Computed values

CsKCl2F4 in R-3m, rhombohedral by HSE -> total spin moment 0.00 μB/formula unit
Li2NiPtO4 in Imma, orthorhombic by r2SCAN+U -> total spin moment 0.00 μB/formula unit
La3AuO in Pnma, orthorhombic by r²SCAN -> total spin moment 0.00 μB/formula unit
Fe4V2O9 in P21/c by PBE+U -> total spin moment 0.00 μB/formula unit
ZrAu2Al2 in I222, orthorhombic by r²SCAN -> total spin moment 0.00 μB/formula unit
Na2Ti2Sb2O in I4/mmm by r²SCAN -> total spin moment 0.00 μB/formula unit
Sc2Ti6C7 in C2/m, monoclinic by revTPSS -> total spin moment 0.00 μB/formula unit
CuC4N2H4Cl2 in C2/m by r2SCAN+D3(BJ) (remark: other calculations of this phase find no net moment) -> total spin moment 1.00 μB/formula unit
IrCo2 in C2/c, monoclinic by GGA-PBEsol (remark: another spin order may be lower) -> total spin moment 3.35 μB/formula unit
NdMnPt3B in P6/mmm, hexagonal by r²SCAN (remark: 4f moments left out) -> total spin moment 4.3 μB/formula unit
La2AlRuS6 in P4/mmm, tetragonal by LDA (remark: another spin order may be lower) -> total spin moment 1.19 μB/formula unit
Co13Zn2GeN3 in C2/m, monoclinic by r²SCAN (remark: the magnetic order is undecided) -> total spin moment 15.97 μB/formula unit
LiCrMo2O8 in P-1, triclinic by r2SCAN+U -> total spin moment 0.00 μB/formula unit
W3Ni4Pt2 in C2/m, monoclinic by r²SCAN -> total spin moment 0.00 μB/formula unit
BiAl2Se5 in C2/c, monoclinic by r2SCAN+rVV10 -> total spin moment 0.00 μB/formula unit
GaSi in F-43m by r²SCAN -> total spin moment 0.00 μB/formula unit
Mn2RuPd7Pt2 in Cmmm, orthorhombic by r²SCAN -> total spin moment 13.82 μB/formula unit
TaNbVO6 in Cm, monoclinic by GGA-PBEsol (remark: another spin order may be lower) -> total spin moment 3.00 μB/formula unit
PbNd2O2 in I4/mmm, tetragonal by r²SCAN (remark: 4f moments left out) -> total spin moment 0.00 μB/formula unit
Sc3CoPd2 in P4/mmm, tetragonal by GGA-PBEsol -> total spin moment 0.40 μB/formula unit
OsNiF6 in R-3, rhombohedral by AM05 (remark: other calculations of this phase find no net moment) -> total spin moment 4.0 μB/formula unit
Li5NiO4 in Aea2, orthorhombic by r2SCAN+U -> total spin moment 0.00 μB/formula unit
Ba8Cr3N8 in C2/m by r²SCAN -> total spin moment 0.00 μB/formula unit
HfV2H4 in I41/a, tetragonal by r²SCAN -> total spin moment 0.00 μB/formula unit
InNbO4 in P2/c by HSE06+D3 -> total spin moment 0.00 μB/formula unit
VWB in Pnma, orthorhombic by r²SCAN -> total spin moment 0.00 μB/formula unit
Ba2HgWO6 in I4/m by HSE -> total spin moment 0.00 μB/formula unit
Ba2AgSbO5 in Cmmm, orthorhombic by r²SCAN -> total spin moment 0.00 μB/formula unit
TaCu3 in P4/mmm, tetragonal by GGA-PBEsol -> total spin moment 0.00 μB/formula unit
Rh3Ni5 in Cmmm by rMS-RPBEl (remark: doubtful) -> total spin moment 5.49 μB/formula unit
P3-sodium cobalt oxide by r2SCAN+U -> total spin moment 0.00 μB/formula unit
BaRu(SO4)2 in C2/m, monoclinic by HSEsol -> total spin moment 0.00 μB/formula unit